Computed values

In$_5$Ru$_6$Nb in Cmmm
functional: r2SCAN
formation energy: -0.12 eV/atom

tetragonal BaPdSiGe₂ in #107
functional: r2SCAN+rVV10
remark: doubtful: it includes the strain energy of another functional's geometry
formation energy: -0.58 eV/atom

Zn3VO5 in Pmn21
functional: r2SCAN+U+rVV10
formation energy: -1.88 eV/atom

Pd$_2$KP$_2$ in I4/mmm
functional: r2SCAN
formation energy: -0.51 eV/atom

PdPt$_4$Fe in P4/mmm
functional: PBEsol
formation energy: -0.11 eV/atom

La$_2$Ba$_2$O$_5$ in P2$_1$/c
functional: SevenNet-l3i5 (machine-learned potential)
formation energy: -3.02 eV/atom

AgCaSrSb in F-43m
functional: r2SCAN+rVV10
formation energy: -0.77 eV/atom

Cu2VBr6 in C2/c
functional: r2SCAN+U+rVV10
formation energy: -0.64 eV/atom

Zn$_{0.629}$Hg$_{0.371}$Se in F-43m, random substitutional alloy
functional: r2SCAN+rVV10
formation energy: -0.59 eV/atom

weberite-type TaY$_3$O$_7$ in C222$_1$
functional: r2SCAN
formation energy: -3.72 eV/atom

In4GaP4Bi in Imm2
functional: LDA
formation energy: -0.14 eV/atom

BaSrAu₂P₂ in Pmm2, No. 25, 2 + 2 superlattice
functional: PBEsol
formation energy: -0.86 eV/atom

Ti$_4$C$_3$As in P6$_3$/mmc
functional: r2SCAN
formation energy: -1.00 eV/atom

PbZn3S2Se2 in Pm
functional: PET-MAD-S 1.6 (machine-learned potential)
formation energy: -0.77 eV/atom

OsScTm$_4$Te$_4$ in Cm
functional: r2SCAN+rVV10
formation energy: -1.20 eV/atom

BeRb$_4$AsP in P1
functional: PET-MAD-S 1.6 (machine-learned potential)
formation energy: -0.50 eV/atom